Calculated properties

LiV3O4 (space group No. 4); r2SCAN+U; cell volume: 151.0 Å³; number of formula units Z: 2; volume per atom: 9.440 Å³
RbYHf2O6 (space group No. 14); DFT (r2SCAN); cell volume V: 570.8 Å³; number of atoms in the cell: 40